formula & space group & theory & result & lab value \\
\hline
TlAuS$_{2}$ & P4/mbm & r²SCAN+rVV10 & E$_{hull}$ 10 meV atom⁻¹; cohesive energy 3.31 eV per atom; Fermi-level density of states 0.04 per eV per atom; Sommerfeld parameter γ from the bare DOS at E$_{F}$ 0.32 mJ/(mol K²); mass density 7.98 g/cc; formation enthalpy with spin-orbit coupling -0.205 eV per atom & - \\
TiS$_{5}$ & Cmcm & r²SCAN+rVV10 & E$_{hull}$ 103 meV atom⁻¹; cohesive energy 4.05 eV per atom; Fermi-level density of states 0.005 per eV per atom; Sommerfeld parameter γ from the bare DOS at E$_{F}$ 0.066 mJ/(mol K²); mass density 2.84 g/cc & - \\
Mg$_{3}$Rh$_{4}$Ge & P4/mmm & r2SCAN meta-GGA & E$_{hull}$ 0.0 meV atom⁻¹; cohesive energy 4.47 eV per atom; Fermi-level density of states 0.31 per eV per atom; Sommerfeld parameter γ from the bare DOS at E$_{F}$ 5.76 mJ/(mol K²); mass density 8.12 g/cc & - \\
YRhAl$_{5}$ & P4/mmm & r2SCAN meta-GGA & E$_{hull}$ 26 meV atom⁻¹; cohesive energy 4.60 eV per atom; Fermi-level density of states 0.26 per eV per atom; Sommerfeld parameter γ from the bare DOS at E$_{F}$ 4.27 mJ/(mol K²); mass density 4.31 g/cc & - \\
LaAu$_{2}$ & P6/mmm & r2SCAN meta-GGA & E$_{hull}$ 0.0 meV atom⁻¹; cohesive energy 4.48 eV per atom; Fermi-level density of states 0.72 per eV per atom; Sommerfeld parameter γ from the bare DOS at E$_{F}$ 5.10 mJ/(mol K²); mass density 12.14 g/cc; formation enthalpy with spin-orbit coupling -0.901 eV per atom & - \\
ScCo$_{4}$Sn & F$\bar{4}$3m & r2SCAN meta-GGA & E$_{hull}$ 56 meV atom⁻¹; cohesive energy 4.55 eV per atom; Fermi-level density of states 0.94 per eV per atom; Sommerfeld parameter γ from the bare DOS at E$_{F}$ 13.38 mJ/(mol K²); mass density 7.96 g/cc; formation enthalpy with spin-orbit coupling -0.186 eV per atom & - \\
BiInS$_{2}$ & R$\bar{3}$m & r²SCAN+rVV10 & E$_{hull}$ 166 meV atom⁻¹; cohesive energy 3.25 eV per atom; Fermi-level density of states 0.011 per eV per atom; Sommerfeld parameter γ from the bare DOS at E$_{F}$ 0.12 mJ/(mol K²); mass density 6.30 g/cc; formation enthalpy with spin-orbit coupling -0.355 eV per atom & - \\
Cu$_{7}$Zn$_{5}$ & Cm & r2SCAN meta-GGA & E$_{hull}$ 26 meV atom⁻¹; cohesive energy 2.96 eV per atom; Fermi-level density of states 0.27 per eV per atom; Sommerfeld parameter γ from the bare DOS at E$_{F}$ 7.6 mJ/(mol K²); mass density 8.67 g/cc & - \\
Pd6Pt3Sn & P21/m & r2SCAN meta-GGA & E$_{hull}$ 47 meV atom⁻¹; cohesive energy 4.67 eV per atom; Fermi-level density of states 1.16 per eV per atom; Sommerfeld parameter γ from the bare DOS at E$_{F}$ 27.3 mJ/(mol K²); mass density 14.39 g/cc; formation enthalpy with spin-orbit coupling -0.180 eV per atom & - \\
CdSnAs$_{2}$ (cadmium tin diarsenide) & P$\bar{4}$m2 & r²SCAN+rVV10 & E$_{hull}$ 24 meV atom⁻¹; cohesive energy 2.89 eV per atom; Fermi-level density of states 0.013 per eV per atom; Sommerfeld parameter γ from the bare DOS at E$_{F}$ 0.12 mJ/(mol K²); mass density 5.66 g/cc; formation enthalpy with spin-orbit coupling -0.156 eV per atom & CdSnAs2 (I-42d): formation enthalpy = -60.7 kJ/mol, or -0.157 eV/atom; CdSnAs2 (chalcopyrite, I-42d): density = 5.72 g/cm³ \\
ScB$_{2}$C & Pbam & r2SCAN meta-GGA & E$_{hull}$ 19 meV atom⁻¹; cohesive energy 6.66 eV per atom; Fermi-level density of states 0.20 per eV per atom; Sommerfeld parameter γ from the bare DOS at E$_{F}$ 1.88 mJ/(mol K²); mass density 3.51 g/cc & - \\
La$_{2}$Rh$_{2}$In & Immm & r2SCAN meta-GGA & E$_{hull}$ 49 meV atom⁻¹; cohesive energy 5.00 eV per atom; Fermi-level density of states 0.69 per eV per atom; Sommerfeld parameter γ from the bare DOS at E$_{F}$ 8.15 mJ/(mol K²); mass density 8.45 g/cc & - \\